DFT results

| Compound | Space group | Functional | Computed direct band gap [eV] |
|---|---|---|---|
| Fe₂O₁₂S₄Sr | P2/m, monoclinic | HSE06 | 2.90 |
| CeCsTe₂ | P6₃/mmc, hexagonal | HSE06 | 2.28 |